Calculated properties

ordered InSb₀.₅P₀.₅ (space group #122) by r2SCAN+rVV10 shifted to the HSE06 gap → refractive index at long wavelengths 3.41, electronic permittivity 11.6, refractive index at 589 nm 4.18, birefringence at long wavelengths 0.010, birefringence at 589 nm 0.075, onset of direct absorption at 1 per μm 0.89 eV
BiGaLi₄O₆ (space group #5) by r2SCAN shifted to the HSE06 gap → refractive index at long wavelengths 1.94, electronic permittivity 3.75, refractive index at 589 nm 1.99, birefringence at long wavelengths 0.067, birefringence at 589 nm 0.074, Abbe number 25
Ag₃LaP₂S₈ (space group #15) by r2SCAN shifted to the HSE06 gap → refractive index at long wavelengths 2.37, electronic permittivity 5.59, refractive index at 589 nm 2.49, birefringence at long wavelengths 0.053, birefringence at 589 nm 0.069, Abbe number 15
As₂CaO₈Zr (space group #12) by r2SCAN shifted to the HSE06 gap → refractive index at long wavelengths 1.76, electronic permittivity 3.10, refractive index at 589 nm 1.78, birefringence at long wavelengths 0.046, birefringence at 589 nm 0.047, Abbe number 47
SrErCuTe3 (space group Cmcm) by r2SCAN+rVV10 shifted to the HSE06 gap → refractive index at long wavelengths 2.86, electronic permittivity 8.19, refractive index at 589 nm 3.27, birefringence at long wavelengths 0.073, birefringence at 589 nm 0.029, onset of direct absorption at 1 per μm 1.89 eV
Cd₂Li₂O₃ (space group #12) by r2SCAN shifted to the HSE06 gap → refractive index at long wavelengths 2.06, electronic permittivity 4.26, refractive index at 589 nm 2.18, birefringence at long wavelengths 0.134, birefringence at 589 nm 0.172, onset of direct absorption at 1 per μm 2.63 eV
Cl₆KNaPa (space group #163) by r2SCAN+rVV10 shifted to the HSE06 gap → refractive index at long wavelengths 1.61, electronic permittivity 2.59, refractive index at 589 nm 1.63, birefringence at long wavelengths 0.011, birefringence at 589 nm 0.012, Abbe number 47
Cl₈HfZn₂ (space group #12) by r2SCAN+rVV10 shifted to the HSE06 gap → refractive index at long wavelengths 1.79, electronic permittivity 3.21, refractive index at 589 nm 1.83, birefringence at long wavelengths 0.084, birefringence at 589 nm 0.096, Abbe number 34